[evGW0 from r2SCAN] BaSrYNbO6 (F-43m): smallest direct gap from eigenvalue self-consistent GW0 = 5.26 eV